1. monoclinic C10H10Cl2CuN2 (space group P2_1/c): r²SCAN+rVV10 total magnetic moment per atom 0.00 Bohr magnetons per atom
2. NdCd (space group Pm-3m): HSE06 (remark: doubtful: the run may have ended in a false, metastable or unconverged electronic or spin state) total magnetic moment per atom 2.02 Bohr magnetons per atom
3. tetragonal MgY2 (space group P4/mmm): r2SCAN total magnetic moment per atom 0.08 Bohr magnetons per atom
4. L12 Pd3Au (space group Pm-3m): r2SCAN total magnetic moment per atom 0.19 Bohr magnetons per atom
5. tetragonal Ce3Ni2O6 (space group I4/mmm): PBEsol (remark: doubtful) total magnetic moment per atom 0.18 Bohr magnetons per atom
6. triclinic ordered Ba4.5Ca1.5La2Fe4O15 (space group P1): r²SCAN+U total magnetic moment per atom 0.37 Bohr magnetons per atom
7. rhombohedral As2Se3 (space group R-3m): HSE06+D3 total magnetic moment per atom 0.00 Bohr magnetons per atom
8. YGe2 (space group I41/amd): r2SCAN total magnetic moment per atom 0.00 Bohr magnetons per atom